Computed values

According to DFT-r2SCAN, L12 TiCo3 (Pm-3m) (remark: doubtful) has a unit cell volume of 46.13 Å³ and a number of atoms in the cell of 4. At the PBEsol0 level, CsTl2I3 (P-3m1) shows a volume of the unit cell (Z = 1) of 275.6 Å³.